Bi2 Cl1 Nd1 O4 (space group P4/mmm, tetragonal)
functional: r2SCAN
unit cell volume: 140.1 Å³
number of atoms in the cell: 8
volume per atom: 17.51 Å³

La2 Nb1 S8 Ta1 (space group C2, monoclinic)
functional: PBEsol
conventional cell volume: 543.4 Å³
number of atoms in the cell: 24
volume per atom: 22.64 Å³

Nd2NiZn4Ga4 (space group P4/mmm)
functional: PBE
cell volume (Z = 1): 212.4 Å³
volume per atom: 19.31 Å³

TiNbCo5Al (space group Pmm2)
functional: HSE06
cell volume V: 94.16 Å³
number of formula units Z: 1